Calculated properties

When rhombohedral titanium aluminum carbide Ti2Al4C5 (R-3m) is calculated with DFT (r2SCAN), the bulk modulus B is 200 GPa.